crystal & space group & functional & remark & result & expt. \\
\hline
amorphous Ge$_{30}$Se$_{61}$Te$_{9}$ & - & r2SCAN+rVV10 & a learned potential made the glass & vibrational entropy at 300 K 4.90 k_B per atom; zero-point vibrational energy 27.7 meV atom⁻¹ & - \\
Ti$_{6}$CuP$_{2}$ & P-62m & PBEsol+DMFT & - & Sommerfeld parameter γ 20.448 mJ/(mol K²) & - \\
YSc4Rh5 & P4/mmm & r2SCAN meta-GGA & - & E_above_hull 17 meV atom⁻¹; cohesive energy (E$_{coh}$) 5.76 eV/atom; electronic DOS g(E$_{F}$) 0.33 per eV per atom; band-structure Sommerfeld coefficient γ$_{band}$ 7.8 mJ/(mol K²); crystallographic density D$_{x}$ 7.56 g/cm^3 & - \\
Cr$_{2}$Ni$_{9}$Sb & P4/mmm & r2SCAN meta-GGA & - & E_above_hull 33 meV atom⁻¹; cohesive energy (E$_{coh}$) 4.29 eV/atom; electronic DOS g(E$_{F}$) 0.84 per eV per atom; band-structure Sommerfeld coefficient γ$_{band}$ 23.8 mJ/(mol K²); crystallographic density D$_{x}$ 9.06 g/cm^3; energy of formation including the spin-orbit interaction -0.009 eV/atom & - \\
TlPbIrO4 & Imma & r2SCAN meta-GGA & - & E_above_hull 90 meV atom⁻¹; cohesive energy (E$_{coh}$) 4.28 eV/atom; electronic DOS g(E$_{F}$) 0.11 per eV per atom; band-structure Sommerfeld coefficient γ$_{band}$ 1.82 mJ/(mol K²); crystallographic density D$_{x}$ 9.91 g/cm^3; energy of formation including the spin-orbit interaction -0.890 eV/atom & - \\
MnFePt$_{6}$ & P4/mmm & r2SCAN meta-GGA & - & E_above_hull 0.0 meV atom⁻¹; cohesive energy (E$_{coh}$) 5.66 eV/atom; electronic DOS g(E$_{F}$) 0.62 per eV per atom; band-structure Sommerfeld coefficient γ$_{band}$ 11.68 mJ/(mol K²); crystallographic density D$_{x}$ 17.93 g/cm^3; energy of formation including the spin-orbit interaction -0.390 eV/atom & - \\
avogadrite (potassium fluoborate) (KBF4) & Pnma & r2SCAN meta-GGA & - & heat capacity at 50 K and constant volume 39.6 J/(mol K); heat capacity at 100 K and constant volume 65.4 J/(mol K); heat capacity at 200 K and constant volume 91.2 J/(mol K); heat capacity at 298 K and constant volume 108.0 J/(mol K); heat capacity at 600 K and constant volume 133.2 J/(mol K); heat capacity at 1000 K and constant volume 142.8 J/(mol K) & heat capacity = 27.36 cal/(mol K) (298 K) \\
Y$_{4}$SbTe$_{3}$ & Pm-3m & r2SCAN+rVV10 & - & E_above_hull 14 meV atom⁻¹; cohesive energy (E$_{coh}$) 5.00 eV/atom; electronic DOS g(E$_{F}$) 0.48 per eV per atom; band-structure Sommerfeld coefficient γ$_{band}$ 9.04 mJ/(mol K²); crystallographic density D$_{x}$ 6.15 g/cm^3; energy of formation including the spin-orbit interaction -1.532 eV/atom & - \\